NiAu8Zn2 [C2/m]
functional: r²SCAN
NN Au–Zn separation: 2.71 Å
NN Ni–Au separation: 2.71 Å

NaV₃F₁₀ [C2/c]
functional: r2SCAN+U
NN V–F separation: 1.81 Å
NN Na–F separation: 2.11 Å

PbCd2MnCl8 [P2/m]
functional: r2SCAN+U+rVV10
NN Mn–Cl separation: 2.52 Å
NN Cd–Cl separation: 2.64 Å
NN Pb–Cl separation: 2.85 Å

CoMn₂Te₄ [Fd3̄m]
functional: r²SCAN
NN Co–Te separation: 2.53 Å
NN Mn–Te separation: 2.78 Å